Calculated properties

Task: estimate the r²SCAN result for La4O4TeS (Cmmm).
Answer: density 6.091 g/cm3, avg. NN distance rNN 2.596 Å, lattice parameter along the a axis 5.737 Å, lattice parameter b 12.91 Å, unit cell dimension c 5.737 Å and mean distance d_avg of the 4 nearest atoms from the La site 2.372 Å